Calculated properties

compound & symmetry & system & functional & Sb isomer shift relative to InSb [mm/s] & signed quadrupole coupling constant (QCC) of Sb [mm/s] & main component V$_{zz}$ of the EFG tensor at Sb [×10²¹ V/m²] & η of the EFG at Sb \\
\hline
Bi$_{2}$CuPt$_{7}$Sb$_{2}$ & I4/mmm, tetragonal & Mössbauer hyperfine parameters of 121Sb & DFT-r2SCAN & 0.42 & 7.65 & -17.4 & 0.00 \\